First-principles data

| compound | space group | theory | result |
|---|---|---|---|
| corundum-type Ta2Mg4O9 | - | DFT (PBEsol) | cell volume (30 atoms) 323.0 Å³ |
| W5Ti | Cmmm, orthorhombic | PET-MAD-S 1.6 (machine-learned potential) | unit cell volume 191.8 Å³; number of atoms in the cell 12 |
| Ta2C | P-31m | PET-OMat-S (machine-learned potential) | volume of the conventional unit cell 125.8 Å³; number of formula units Z 3 |
| Nb2BaAg2O7 | I4/mmm, tetragonal | DFT (PBEsol) | conventional cell volume (Z = 2) 335.3 Å³; volume per atom 13.97 Å³ |
| iron digermanide | I4/mcm, tetragonal | SevenNet-0 (machine-learned potential) | unit cell volume (12 atoms) 173.4 Å³ |
| LaSrO4 | Cm, monoclinic | DFT (PBEsol) | unit cell volume (12 atoms) 189.0 Å³ |
| CuCd4Se5 | I-4m2 | r2SCAN meta-GGA | unit cell volume (Z = 2) 539.4 Å³ |
| SnZn4Te5 | R-3m | r2SCAN meta-GGA | volume of the conventional unit cell (hexagonal axes, 30 atoms) 750.2 Å³; volume per atom 25.01 Å³ |
| SiSn | P-4m2, tetragonal | GFN1-xTB (tight binding) | unit cell volume 216.2 Å³; number of formula units Z 4 |
| Ga2CrS4 | P-3m1, trigonal | r²SCAN+rVV10 | unit cell volume (7 atoms) 141.4 Å³ |
| RuTiP | P-62m, hexagonal | MACE-MPA-0 (machine-learned potential) | conventional cell volume 123.8 Å³; number of formula units Z 3 |
| ZrO2 | P42/nmc | PET-OMAD-S+D3(BJ) (machine-learned potential) | unit cell volume (Z = 2) 65.16 Å³ |
| Al4ZnSr3 | Pmmn, orthorhombic | r2SCAN meta-GGA | unit cell volume (16 atoms) 448.8 Å³ |
| ZnTa2O6 | C2/m | DFT (PBEsol) | volume of the unit cell (Z = 2) 218.7 Å³; volume per atom 12.15 Å³ |
| Sn2MgS3 | Immm, orthorhombic | SCAN+rVV10 | cell volume 267.8 Å³; number of atoms in the cell 12; volume per atom 22.32 Å³ |
| wurtzite zinc monoxide | P63mc, hexagonal | rigid-ion Morse (force field) | unit cell volume (Z = 2) 46.52 Å³ |
| tetragonal BaTiO3 | P4mm | r²SCAN+D3(BJ)-ATM | cell volume V (Z = 1) 64.25 Å³ |
| TiMgN2 | R-3m, rhombohedral | DFT (PBEsol) | volume of the unit cell (hexagonal axes, 12 atoms) 116.1 Å³ |
| In8W | I4/mmm, tetragonal | SG4 | unit cell volume 409.1 Å³; number of formula units Z 2; volume per atom 22.73 Å³ |
| Cu4RbS3 | P4/mmm, tetragonal | r2SCAN meta-GGA | unit cell volume 143.7 Å³; number of atoms in the cell 8 |
| MoTa2O7 | P21/c, monoclinic | r2SCAN meta-GGA | volume of the conventional unit cell 468.0 Å³; number of formula units Z 4 |
| MgBa2S2Br2 | I4/mmm, tetragonal | PBEsol+D3(BJ) | cell volume V (Z = 2) 383.4 Å³ |
| Sc5Ge3 | P63/mcm, hexagonal | AM05 | unit cell volume 313.0 Å³; number of formula units Z 2 |
| Mg2Lu3Ge3 | P63/mcm, hexagonal | r2SCAN meta-GGA | unit cell volume 344.0 Å³; number of atoms in the cell 16; volume per atom 21.50 Å³ |
| ordered Cd0.5Zn0.5O | P4/mmm, tetragonal | rev-vdW-DF2 | conventional cell volume (4 atoms) 49.11 Å³; volume per atom 12.28 Å³ |
| InAlSc2N4 | Cm, monoclinic | DFT (PBE) | unit cell volume 178.9 Å³; number of formula units Z 2 |
| UPtSn | P-62m | PBEsol+D3(BJ)-ATM | conventional cell volume 185.7 Å³; number of formula units Z 3; volume per atom 20.64 Å³ |
| SnGe5 | P-4m2, tetragonal | GFN1-xTB (tight binding) | unit cell volume (Z = 2) 306.7 Å³ |
| HgCuAgGeTe4 | Ama2, orthorhombic | PET-OMat-S (machine-learned potential) | unit cell volume (Z = 4) 1011 Å³; volume per atom 31.58 Å³ |
| beta-lithium hexachlorozirconate | - | r2SCAN meta-GGA | conventional cell volume (18 atoms) 428.8 Å³ |
| SICl | R-3, rhombohedral | DFT (PBEsol) | unit cell volume (hexagonal axes) 1927 Å³; number of atoms in the cell 54; volume per atom 35.68 Å³ |
| C15 Os2La | Fd-3m, cubic | DFT-LDA | unit cell volume (24 atoms) 441.3 Å³; volume per atom 18.39 Å³ |